Calculated properties

r2SCAN+U predicts that Pu2Br4F (R-3m) has a calculated Eg (with SOC) of 0.00 eV.
HSE06 hybrid DFT predicts that Bi16O25 (I-42m) has a calculated Eg (with SOC) of 0.55 eV.
r2SCAN meta-GGA predicts that Ba2IrPdGe (P4/nmm) has a calculated Eg (with SOC) of 0.00 eV.
r2SCAN meta-GGA predicts that HfRhIr (P63/mmc) has a calculated Eg (with SOC) of 0.00 eV.
r2SCAN meta-GGA gives Ru4PtGa5 (P4/mmm) a calculated Eg (with SOC) of 0.00 eV.
HSE06 hybrid DFT predicts that BaSnSb2 (I4/mcm) has a calculated Eg (with SOC) of 0.00 eV.
HSE06 hybrid DFT predicts that a random substitutional alloy of Cu2SiSe1.125S1.875 (Cc) has a calculated Eg (with SOC) of 1.98 eV and a calculated bandgap bowing coefficient b of 0.33 eV.
r2SCAN meta-GGA gives Sc5PtAg4 (P4/mmm) a calculated Eg (with SOC) of 0.00 eV.